Compound & Symmetry & Method & Mean energy of the longitudinal polar phonons [meV] \\
\hline
SrGe3Se4 & Pm & r²SCAN+rVV10 and r²SCAN & 18 \\
CuNbO3 & P21/c, no. 14 & DFT (r2SCAN) & 64 \\
BaLaON & Pca21, no. 29 & DFT (r2SCAN) & 55 \\
CaBiO3 & R3, no. 146 & DFT (r2SCAN) & 56 \\
ordered MoSe0.5S1.5 & P-6m2, no. 187 & r²SCAN+rVV10 and r²SCAN & 41 \\
PdGeSe3 & C2/m, no. 12 & r²SCAN+rVV10 and r²SCAN & 29 \\